Calculated properties

Compound  Space group  Theory  Result
half-Heusler ZrIrAs  -  SCAN  cell volume (Z = 4) 223.8 Å³
monoclinic Sm2O3 (samarium oxide)  C2/m  r2SCAN+D4  cell volume (30 atoms) 445.8 Å³